Calculated properties

With PET-OMAD-S+D3(BJ) (machine-learned potential), we obtain for SbSeCl (C2) a volume of the conventional unit cell (24 atoms) of 628.0 Å³.
Calculations on O<sub>4</sub>SiSn (P2<sub>1</sub>, #4) with PBE yield a cell volume V of 178.4 Å³ and a number of formula units Z of 2.
Calculations on beta-MoB (Cmcm) with r2SCAN yield a volume of the unit cell of 82.40 Å³ and a number of formula units Z of 4.
With PET-MAD-S 1.6 (machine-learned potential), we obtain for AlGa<sub>3</sub>In<sub>2</sub>Sb<sub>6</sub> (Pmm2, #25) a cell volume V of 371.7 Å³, a number of formula units Z of 1 and a volume per atom of 30.98 Å³.
Calculations on Co<sub>5</sub>FeGa<sub>2</sub>Ti<sub>4</sub> (Amm2, #38) with SevenNet-0 (machine-learned potential) yield a unit cell volume (Z = 2) of 311.7 Å³.
Calculations on In<sub>31</sub>RuS<sub>32</sub>Te<sub>16</sub> (Cm, #8) with r2SCAN+rVV10 yield a unit-cell volume (Z = 2) of 4906 Å³.
Calculations on AlAs<sub>2</sub>In (P-3m1, #164) with r2SCAN yield a unit-cell volume (4 atoms) of 82.84 Å³.
Calculations on WTiTe4 (P-6m2) with optB88-vdW yield a cell volume (6 atoms) of 168.9 Å³ and a volume per atom of 28.15 Å³.
With r2SCAN+rVV10, we obtain for Tl2SrInI6 (R3) a volume of the conventional unit cell (hexagonal axes, 30 atoms) of 1329 Å³ and a volume per atom of 44.30 Å³.
Calculations on MnO<sub>4</sub>P (C2/c, #15) with r2SCAN+U yield a volume of the unit cell (Z = 8) of 649.0 Å³.
Calculations on C<sub>4</sub>MoW<sub>4</sub> (I4/m, #87) with PET-MAD-S 1.6 (machine-learned potential) yield a volume of the unit cell (18 atoms) of 196.6 Å³ and a volume per atom of 10.92 Å³.
With BEEF-vdW, we obtain for Nb<sub>3</sub>S<sub>2</sub> (I4/mmm, #139) a conventional cell volume (10 atoms) of 182.9 Å³ and a volume per atom of 18.29 Å³.
With PET-OMat-S (machine-learned potential), we obtain for NiW (P4/mmm, #123) a unit cell volume (2 atoms) of 26.74 Å³.
With vdW-DF-C09, we obtain for C<sub>2</sub>GeSi<sub>3</sub> (Imm2, #44) a unit cell volume of 159.2 Å³ and a number of formula units Z of 2.
With r2SCAN, we obtain for Au<sub>5</sub>CaIn (I-4m2, #119) a unit-cell volume of 280.8 Å³ and a number of formula units Z of 2.
With PET-MAD-S 1.6 (machine-learned potential), we obtain for Y4H11F (Cm) a unit cell volume (Z = 2) of 316.5 Å³ and a volume per atom of 9.889 Å³.
Calculations on tetragonal H<sub>2</sub>Mg with HSE06 yield a cell volume of 60.36 Å³, a number of atoms in the cell of 6 and a volume per atom of 10.06 Å³.
With r2SCAN+rVV10, we obtain for Hg<sub>4</sub>S<sub>3</sub>Se (P3<sub>2</sub>21, #154) a volume of the unit cell (24 atoms) of 586.3 Å³.
With PET-MAD-S 1.6 (machine-learned potential), we obtain for CaLiN (P4<sub>2</sub>/mmc, #131) a volume of the conventional unit cell of 91.98 Å³, a number of formula units Z of 2 and a volume per atom of 15.33 Å³.
Calculations on K4CaRhNb4O15 (P4/m) with SCAN yield a volume of the unit cell of 311.5 Å³ and a number of formula units Z of 1.
Calculations on O<sub>8</sub>Si<sub>3</sub>Ti (C2/m, #12) with CHGNet 0.3.0 (machine-learned potential) yield a volume of the conventional unit cell (Z = 2) of 207.2 Å³.
With PBEsol, we obtain for MnNi<sub>6</sub>Pd (P4/mmm, #123) a unit cell volume of 89.24 Å³ and a number of atoms in the cell of 8.
With r2SCAN+rVV10, we obtain for BSe (R-3m, #166) a cell volume V (hexagonal axes) of 194.9 Å³ and a number of atoms in the cell of 12.
With r2SCAN+D3(BJ), we obtain for MgSnN2 (R-3m) a unit cell volume (hexagonal axes) of 132.7 Å³, a number of atoms in the cell of 12 and a volume per atom of 11.06 Å³.
With SevenNet-0 (machine-learned potential), we obtain for Cl<sub>6</sub>CsV (R-3m, #166) a cell volume V (hexagonal axes) of 765.2 Å³ and a number of formula units Z of 3.
Calculations on Sr2CaO3 (P-3m1) with OFR2 yield a cell volume (6 atoms) of 94.80 Å³ and a volume per atom of 15.80 Å³.
With HSE06, we obtain for Ir<sub>3</sub>Nb (P6<sub>3</sub>/mmc, #194) a volume of the unit cell of 116.8 Å³ and a number of atoms in the cell of 8.
Calculations on GeN<sub>8</sub>Si<sub>3</sub>SnZr (Pm, #6) with r2SCAN+rVV10 yield a cell volume of 172.9 Å³ and a number of formula units Z of 1.
With PBEsol+D3, we obtain for As<sub>2</sub>Ga<sub>6</sub>P<sub>3</sub>Sb (P1, #1) a unit-cell volume of 266.7 Å³ and a number of atoms in the cell of 12.
With r2SCAN, we obtain for Hf5Si3 (P63/mcm) a unit cell volume (16 atoms) of 293.4 Å³.
Calculations on ScAu2 (I4/mmm) with r2SCAN yield a cell volume of 109.9 Å³ and a number of atoms in the cell of 6.
Calculations on Au<sub>6</sub>Ge<sub>7</sub>In<sub>2</sub>SnSr<sub>4</sub> (I-42m, #121) with optPBE-vdW yield a cell volume V of 943.7 Å³ and a number of formula units Z of 2.